Within r2SCAN, Ru₂SiB₂ (space group I4/mmm) is found to have a wavelength (dip in reflectance) of 400 nm and a reflectance (dip in reflectance) of 41 %.